Formula	Space group	Theory	Néel transition temperature [K]	Magnetic ordering temperature in the mean-field approximation [K]	Weiss temperature [K]	Magnon bandwidth [meV]	Maximum magnon propagation speed [km/s]	Lowest magnon propagation speed [km/s]
monoclinic C2H8MnN10	No. 4	DFT-r2SCAN	161	226	-231	24	14	9.7